DFT results

With r2SCAN+rVV10, we obtain for Y4SiSe2 in Cmcm a distance to the convex hull of 90 meV/atom, an atomization energy per atom of 5.37 eV per atom, a N(E_F) of 0.50 per eV per atom, a bare Sommerfeld coefficient of 8.26 mJ/(mol K²) and a mass per unit volume of 5.08 g cm⁻³.
With r2SCAN+rVV10, we obtain for amorphous Ge44Se56 (remark: a learned potential made the glass) a vibrational entropy (300 K) of 4.83 k_B per atom and a zero point energy E_ZP of 26.7 meV/atom.
With DFT-r2SCAN, we obtain for V3Ti3Sb2 in Pmm2 a distance to the convex hull of 44 meV/atom, an atomization energy per atom of 4.48 eV per atom, a N(E_F) of 1.05 per eV per atom, a bare Sommerfeld coefficient of 19.76 mJ/(mol K²), a mass per unit volume of 6.78 g cm⁻³ and a formation enthalpy with spin-orbit coupling of -0.333 eV per atom.
Calculations on amorphous Si0.62Ca0.26B0.12O0.823N0.572 with r2SCAN+rVV10 (remark: a learned potential made the glass) yield a vibrational entropy (300 K) of 1.68 k_B per atom and a zero point energy E_ZP of 100 meV/atom.
Calculations on Rh3MgB in Imm2 with DFT-r2SCAN yield a distance to the convex hull of 72 meV/atom, an atomization energy per atom of 5.23 eV per atom, a N(E_F) of 0.76 per eV per atom, a bare Sommerfeld coefficient of 9.00 mJ/(mol K²) and a mass per unit volume of 8.66 g cm⁻³.
Calculations on NbZrN in P4/nmm with PBEsol+DMFT (remark: doubtful: differences from other cells or methods may come from unequal k-meshes, smearings or other settings) yield a linear specific heat coefficient γ of 4.449 mJ/(mol K²).
With DFT-r2SCAN, we obtain for Sr4CaMg5 in P4/mmm a distance to the convex hull of 38 meV/atom, an atomization energy per atom of 1.83 eV per atom, a N(E_F) of 0.85 per eV per atom, a bare Sommerfeld coefficient of 20.1 mJ/(mol K²) and a mass per unit volume of 2.37 g cm⁻³.
With PBEsol+DMFT, we obtain for CdMg5Fe in Ama2 (remark: not the ground state) a linear specific heat coefficient γ of 23.653 mJ/(mol K²).
With DFT-r2SCAN, we obtain for CuPt2Mn in P4/mmm a distance to the convex hull of 0.0 meV/atom, an atomization energy per atom of 5.11 eV per atom, a N(E_F) of 0.36 per eV per atom, a bare Sommerfeld coefficient of 3.36 mJ/(mol K²), a mass per unit volume of 14.98 g cm⁻³ and a formation enthalpy with spin-orbit coupling of -0.469 eV per atom.
Calculations on Am2MnCuO6 in P2_1/c with r2SCAN+U yield a distance to the convex hull of 88 meV/atom, a N(E_F) of 0.30 per eV per atom, a bare Sommerfeld coefficient of 7.2 mJ/(mol K²), a mass per unit volume of 10.1 g cm⁻³ and a formation enthalpy with spin-orbit coupling of -2.464 eV per atom.
Calculations on Bi2NiLa in P4/nmm with PBEsol+DMFT yield a linear specific heat coefficient γ of 7.568 mJ/(mol K²).
Calculations on InTaRh2 in Pmmm with DFT-r2SCAN yield a distance to the convex hull of 15 meV/atom, an atomization energy per atom of 5.83 eV per atom, a N(E_F) of 0.61 per eV per atom, a bare Sommerfeld coefficient of 5.80 mJ/(mol K²), a mass per unit volume of 12.87 g cm⁻³ and a formation enthalpy with spin-orbit coupling of -0.525 eV per atom.
Calculations on NbRuSr2O6 in Fm-3m with PBEsol+DMFT yield a linear specific heat coefficient γ of 39.82 mJ/(mol K²).
Calculations on amorphous C88H12 at 3.036 g/cm³ with r2SCAN+rVV10 (remark: a learned potential made the glass; the glass is under strong stress) yield a vibrational entropy (300 K) of 0.375 k_B per atom and a zero point energy E_ZP of 194 meV/atom.
Calculations on KSrGeNbO6 in F-43m with a learned potential, quasi-harmonic to first order, at constant pressure, without any electrons' part, on a structure that the potential relaxed and DFT didn't yield a heat capacity at constant pressure at 300 K by a learned potential of 196 J/(mol K).
Calculations on NbAsSe in Immm with PBEsol+DMFT yield a linear specific heat coefficient γ of 4.419 mJ/(mol K²).